orthorhombic BaSn3S4 in Cmcm
functional: r2SCAN+rVV10
mass per unit volume: 4.60 g/cc

tetragonal BaSO4 in P42/mcm
functional: r2SCAN
mass per unit volume: 3.81 g/cc
ΔE vs. competing phases: 194 meV atom⁻¹
atomization energy per atom: 4.96 eV/atom
experiment: BaSO4 (Pnma): cohesive energy 2929 kJ/mol (298.15 K, enthalpy of atomisation at 298 K); BaSO4 (rhombic, Pnma): density 4.5 g/cm³

monoclinic Au2Al3Si5 in P2/c
functional: r2SCAN
mass per unit volume: 5.29 g/cc
ΔE vs. competing phases: 50 meV atom⁻¹
atomization energy per atom: 4.27 eV/atom
N(EF): 0.16 per eV per atom

monoclinic ordered NaInTe0.5Se1.5 in C2
functional: r2SCAN
mass per unit volume: 4.135 g/cc
avg. NN distance rNN: 2.690 angstrom
cell length a: 12.72 angstrom
lattice constant b: 6.803 angstrom
length of lattice vector c: 6.939 angstrom
β angle of the conventional unit cell: 121.1 °

orthorhombic Fe2CoSn3 in Cmmm
functional: r2SCAN
mass per unit volume: 7.99 g/cc
ΔE vs. competing phases: 167 meV atom⁻¹
atomization energy per atom: 3.89 eV/atom
N(EF): 0.56 per eV per atom

monoclinic ordered Ta0.5Nb0.5ON in P21
functional: r2SCAN
mass per unit volume: 8.64 g/cc
ΔE vs. competing phases: 0 meV atom⁻¹
atomization energy per atom: 7.00 eV/atom

monoclinic BeP2 in C2/c
functional: r2SCAN
mass per unit volume: 2.48 g/cc
ΔE vs. competing phases: -213 meV atom⁻¹
atomization energy per atom: 3.93 eV/atom
experiment: BeP2 (phase not stated): density 2.49 g/cm³

tetragonal Ti4WN5 in I4/m
functional: r2SCAN
mass per unit volume: 7.72 g/cc
atomization energy per atom: 6.63 eV/atom
N(EF): 0.41 per eV per atom